Computed values

At the PBEsol level, tetragonal HfTa<sub>2</sub>WO<sub>10</sub> (space group P4mm) shows a cell volume V (Z = 1) of 200.6 Å³. At the PET-OMat-S (machine-learned potential) level, monoclinic LiZnFeO<sub>3</sub> (space group C2) shows a cell volume V of 115.1 Å³, a number of atoms in the cell of 12 and a volume per atom of 9.589 Å³. According to r²SCANh, monoclinic CuP<sub>2</sub> (space group P2<sub>1</sub>/c) has a cell volume V of 191.9 Å³, a number of formula units Z of 4 and a volume per atom of 15.99 Å³. According to r2SCAN, tetragonal PrFeSi (space group P4/nmm) has a cell volume V of 120.4 Å³ and a number of formula units Z of 2. According to TPSS, Sc2InGaSe6 (space group P-6m2) has a cell volume V (10 atoms) of 260.8 Å³ and a volume per atom of 26.08 Å³. According to PET-OMAD-S (machine-learned potential), tetragonal SrMgSn<sub>2</sub>Al (space group I-4m2) has a cell volume V (Z = 2) of 264.2 Å³. According to PBE, orthorhombic NbVP<sub>2</sub> (space group Imm2) has a cell volume V of 117.9 Å³, a number of formula units Z of 2 and a volume per atom of 14.73 Å³. According to PBEsol, In2B3N5 (space group R3m) has a cell volume V (hexagonal axes) of 280.2 Å³ and a number of atoms in the cell of 30. According to r2SCAN, trigonal CaSnWO<sub>6</sub> (space group P312) has a cell volume V (9 atoms) of 120.2 Å³. At the PET-OMat-S (machine-learned potential) level, CeRu2CP (space group No. 63) shows a cell volume V (20 atoms) of 302.5 Å³ and a volume per atom of 15.13 Å³. At the PET-MAD-S 1.6 (machine-learned potential) level, rhombohedral B<sub>2</sub>NP (space group R3m) shows a cell volume V (hexagonal axes, Z = 3) of 105.9 Å³. At the PET-OMAD-S (machine-learned potential) level, tetragonal Ga<sub>4</sub>PAs<sub>2</sub>Sb (space group I-42m) shows a cell volume V (16 atoms) of 372.3 Å³.